- SSeW (P-3m1): r²SCAN+rVV10 equilibrium volume at 300 K 19.51 Å³/atom, mass density at 300 K 8.36 g/cc, static bulk modulus 40 GPa, K(T = 0 K) 39 GPa, K(T = 300 K) 37 GPa, C_p(300 K) 66.6 J/(mol K)
- MoSSe3Ti (P3m1), (0001)-plane biaxial strain: +1.6%: PBEsol+DMFT linear specific heat coefficient γ 3.690 mJ/(mol K²)